Compound; Space group; System; Functional; Remark; Result; experimental value
TiIr/InAlAs2(001) interface; -; -; r²SCAN with HSE06 band edges; this method failed its lab check; "ΦBn 0.44 eV; ΦBp 0.92 eV"; -
Hf4ZrC5; I4/m; -; r²SCAN; -; V/N 12.6 Å^3/atom; -
ZnGeP2(110) with a CuCl(110) overlayer; -; -; r²SCAN+rVV10; -; "W_sep 1.10 J/m2; shortest cross-interface distance d_min 2.17 angstrom; potential energy step across the interfacial dipole layer -0.09 eV"; -
AgMgPO4; I-4, No. 82; -; r²SCAN; -; "Froehlich coupling parameter of the electron polaron 2.73; electron-polaron binding energy Eb 135 meV; polaron-renormalized electron effective mass 0.89 mₑ; hole Fröhlich parameter αh 12.8; average longitudinal optical (LO) phonon energy 48 meV"; -
PdPtAu2Sn6; P21/c, No. 14; -; r²SCAN; -; "ωp 3.69 eV; rms electron group velocity at EF 6.02 ×10⁵ m/s; interconnect figure of merit ρλ 23.3 ×10⁻¹⁶ Ω m²; smallest principal plasma frequency 3.66 eV; maximum plasma energy ħω_p 3.72 eV; figure of merit ρλ along the optimal transport axis 22.3 ×10⁻¹⁶ Ω m²"; -
Hf5Si3; P63/mcm; -; r²SCAN; -; "relative volume increase due to zero-point motion 0.32 % of volume; mean atomic volume Vat (T = 300 K) 18.48 Å^3/atom; density ρ at T = 300 K 10.97 g cm⁻³; B_static 146 GPa; inverse compressibility at 0 K 145 GPa; inverse compressibility at 300 K 143 GPa"; density 10.8 g/cm³ (D8_8 hexagonal, calculated from lattice constants)
BaBr2·H2O; Pnma; -; r²SCAN; -; "m*_DOS (electrons) 0.36 mₑ; 300 K effective density of conduction-band states NC 5.4e+18 cm⁻³; energy separation to the next conduction band 0.07 eV; effective mass of holes 1.9 mₑ; mdh* 2.0 mₑ; effective DOS Nv (T = 300 K) 7.1e+19 cm⁻³"; -
BaVWO6; C2, No. 5; -; r²SCAN+U; -; "TC 12 K; mean-field transition temperature TMF 19 K; Weiss temperature 19 K; spin wave (SW) bandwidth WSW 15 meV; spin wave stiffness D 24 meV Å²; exchange stiffness coefficient 0.07 pJ/m"; -
LaSi; Cmcm, No. 63; -; r²SCAN; -; "average QTAIM charge of La 1.22 e; average QTAIM charge of Si -1.22 e"; -
Rh2ZrAl; I4/mmm, No. 139; -; r²SCAN; -; "ε2^inter(0.5 eV) 15; ε2^inter(0.75 eV) 14; ε2^inter(1 eV) 18; ε2^inter(1.25 eV) 18; ε2^inter(1.5 eV) 18; ε2^inter(2 eV) 20"; -
Sc8P3NSe4; R-3m, No. 166; -; r²SCAN; -; "occupation n_3d per Sc atom 1.8; centre of gravity of the occupied Sc 3d states with respect to the Fermi energy -3.18 eV; occupation n_3p per P atom 4.1; centre of gravity of the occupied P 3p states with respect to the Fermi energy -3.59 eV; occupation n_2p per N atom 4.3; centre of gravity of the occupied N 2p states with respect to the Fermi energy -3.97 eV"; -
Na2TlGaPo4; I-4, No. 82; -; HSE06+D3; -; V/N 35.7 Å^3/atom; -
Zn2GaSbO6; R3, No. 146; -; r²SCAN; signs depend on the cell's orientation; "lattice-mediated part of the Pockels coefficient r13 -0.55 pm/V; lattice-mediated part of the Pockels coefficient r51 -0.25 pm/V; lattice-mediated part of the Pockels coefficient r11 -0.19 pm/V; lattice-mediated part of the Pockels coefficient r22 0.33 pm/V; lattice-mediated part of the Pockels coefficient r33 0.09 pm/V; lattice-mediated part of the Pockels coefficient r41 -0.06 pm/V"; -
ThIr2Si2; P4/nmm; -; r²SCAN; -; "r2SCAN plasma frequency 3.62 eV; line resistivity at 8 nm linewidth and 300 K (square cross-section, r2SCAN) 52.5 μΩ·cm; Ziman resistivity ρe-ph at T = 77 K (r²SCAN) 9.27 μΩ·cm; Drude mean free time of electrons at 300 K from the r2SCAN functional 6.9 fs; phonon-limited temperature coefficient of resistivity α (r2SCAN, 300 K) 0.367 % per K; r2SCAN electrical resistivity anisotropy ratio (max/min) 5.49"; -
Ga2TeS2; I41md, No. 109; S_{i} defect; r²SCAN+rVV10 with HSE06 band edges; -; "number of singly occupied orbitals in the +1 charge state 1; number of singly occupied orbitals in the 0 charge state 0.00; number of singly occupied orbitals in the -2 charge state 0.00"; -
Li2NiO3; C2/m, No. 12; at 300 kelvin; r²SCAN+U; -; "phonon frequency below which 50% of the heat is carried 134 1/cm; phonon frequency below which 90% of the heat is carried 323 1/cm"; -